Simulation summary

r2SCAN run on Nb₂NiS₅ (space group C2/m) finished: Ni 3d PDOS at EF (states/eV/Ni atom) = 0.34, Nb 4d PDOS at EF (states/eV/Nb atom) = 0.76, S 3p PDOS at EF (states/eV/S atom) = 0.17
r2SCAN+rVV10 run on Sr₂CaSnN (space group P4/mmm) finished: Sr 4d PDOS at EF (states/eV/Sr atom) = 0.38, Ca 3d PDOS at EF (states/eV/Ca atom) = 0.21, Sn 5s PDOS at EF (states/eV/Sn atom) = 0.008, Sn 5p PDOS at EF (states/eV/Sn atom) = 1.39, N 2p PDOS at EF (states/eV/N atom) = 0.40
r2SCAN run on Ba₂Ag₄Sn₅ (space group Immm) finished: Ba 5d PDOS at EF (states/eV/Ba atom) = 0.46, Ag 4d PDOS at EF (states/eV/Ag atom) = 0.049, Sn 5s PDOS at EF (states/eV/Sn atom) = 0.083, Sn 5p PDOS at EF (states/eV/Sn atom) = 0.51
r2SCAN run on tetragonal Mn₂B finished: Mn 3d PDOS at EF (states/eV/Mn atom) = 0.40, B 2p PDOS at EF (states/eV/B atom) = 0.063
r2SCAN run on Sc3AgC (space group Pm-3m) finished: Sc 3d PDOS at EF (states/eV/Sc atom) = 0.69, Ag 4d PDOS at EF (states/eV/Ag atom) = 0.068, C 2p PDOS at EF (states/eV/C atom) = 0.070
r2SCAN run on Pd8GaSn2 (space group Immm) finished: Pd 4d PDOS at EF (states/eV/Pd atom) = 0.25, Ga 4s PDOS at EF (states/eV/Ga atom) = 0.060, Ga 4p PDOS at EF (states/eV/Ga atom) = 0.34, Sn 5s PDOS at EF (states/eV/Sn atom) = 0.063, Sn 5p PDOS at EF (states/eV/Sn atom) = 0.46
r2SCAN run on HfZr₁₄Ta (space group Amm2) finished: Hf 5d PDOS at EF (states/eV/Hf atom) = 0.86, Zr 4d PDOS at EF (states/eV/Zr atom) = 0.99, Ta 5d PDOS at EF (states/eV/Ta atom) = 0.69
r2SCAN run on SrCaNi₄Sn₂ (space group P-6m2) finished: Sr 4d PDOS at EF (states/eV/Sr atom) = 0.29, Ca 3d PDOS at EF (states/eV/Ca atom) = 0.20, Ni 3d PDOS at EF (states/eV/Ni atom) = 0.62, Sn 5s PDOS at EF (states/eV/Sn atom) = 0.023, Sn 5p PDOS at EF (states/eV/Sn atom) = 0.45
r2SCAN run on Ca₂PdSn₆ (space group Amm2) finished: Ca 3d PDOS at EF (states/eV/Ca atom) = 0.32, Pd 4d PDOS at EF (states/eV/Pd atom) = 0.18, Sn 5s PDOS at EF (states/eV/Sn atom) = 0.037, Sn 5p PDOS at EF (states/eV/Sn atom) = 0.37
r2SCAN run on Pd₆PtCu (space group P4/mmm) finished: Pd 4d PDOS at EF (states/eV/Pd atom) = 1.21, Pt 5d PDOS at EF (states/eV/Pt atom) = 1.63, Cu 3d PDOS at EF (states/eV/Cu atom) = 0.29
r2SCAN run on Co4Ir3 (space group I4/mmm) finished: Co 3d PDOS at EF (states/eV/Co atom) = 0.96, Ir 5d PDOS at EF (states/eV/Ir atom) = 0.81
r2SCAN run on HfCr₃Ge₂ (space group P6₃/mmc) finished: Hf 5d PDOS at EF (states/eV/Hf atom) = 0.35, Cr 3d PDOS at EF (states/eV/Cr atom) = 0.55, Ge 4s PDOS at EF (states/eV/Ge atom) = 0.037, Ge 4p PDOS at EF (states/eV/Ge atom) = 0.12
r2SCAN run on Mn₃NiAl₄ (space group P4/mmm) finished: Mn 3d PDOS at EF (states/eV/Mn atom) = 0.54, Ni 3d PDOS at EF (states/eV/Ni atom) = 0.43, Al 3p PDOS at EF (states/eV/Al atom) = 0.21
r2SCAN run on CrCoAl12 (space group Amm2) finished: Cr 3d PDOS at EF (states/eV/Cr atom) = 0.57, Co 3d PDOS at EF (states/eV/Co atom) = 0.31, Al 3p PDOS at EF (states/eV/Al atom) = 0.13
r2SCAN run on Zr₈C₃N₃S₂ (space group P-3m1) finished: Zr 4d PDOS at EF (states/eV/Zr atom) = 0.43, C 2p PDOS at EF (states/eV/C atom) = 0.097, N 2p PDOS at EF (states/eV/N atom) = 0.063, S 3p PDOS at EF (states/eV/S atom) = 0.050
r2SCAN run on InNb₃S₆ (space group P6₃/mcm) finished: In 5s PDOS at EF (states/eV/In atom) = 0.55, In 5p PDOS at EF (states/eV/In atom) = 0.026, Nb 4d PDOS at EF (states/eV/Nb atom) = 0.77, S 3p PDOS at EF (states/eV/S atom) = 0.077